| Formula | Space group | Method | Result |
|---|---|---|---|
| Y2Zn2Ge2Te | R-3m | DFT-PBE | ρ 5.93 g/cm^3; energy relative to competing phases 19 meV per atom; cohesion energy 3.66 eV per atom; N(EF) 0.09 per eV per atom |
| TiRh₂Al₂ | P4/mmm | DFT (r2SCAN) | mean atomic volume 14.2 Å3/atom |
| BaHf(BO₃)₂ | R-3 | DFT (r2SCAN) | frequency of the highest optical mode at q = 0 neglecting LO–TO splitting 1264 1/cm; frequency of the most intense Raman mode in the 700–1400 cm⁻¹ range 1264 1/cm; differential Raman cross-section per unit volume of the most intense peak between 700 and 1400 cm⁻¹ 37.0 10⁻⁹ per cm and steradian; total Raman dS/dΩ (non-LO modes, 700–1400 cm⁻¹) 38.6 10⁻⁹ per cm and steradian; peak area of the strongest Raman mode in the 700–1400 cm⁻¹ region normalized to the area of the entire spectrum 22 % |
| cation-first InAs-on-Al₃InSb₄ heterojunction at a strain of −1% | - | DFT-PBEsol | magnitude of the barrier-layer strain εb 1.62 % |
| CsRbO₂ | Pmmn | DFT (r2SCAN) | electronic contribution to the dielectric constant 2.78; frequency of the lowest-lying optic mode at the zone centre 27 1/cm; maximum zone-center phonon frequency with LO-TO splitting 823 1/cm |
| Se2Br2 | Aea2 | r²SCAN+D4 | magnetic moment 0.00 Bohr magnetons per atom |
| Bi₂ZnPdO₆ | P2₁/c | DFT (r2SCAN) | calculated Eg (direct) 0.97 eV |
| LuUO4 | I4/mcm | DFT (r2SCAN) | mean atomic volume 12.5 Å3/atom |